Simulation summary

1. Li4SrCS in P-6m2: r2SCAN meta-GGA unit cell volume 122.7 Å³, number of formula units Z 1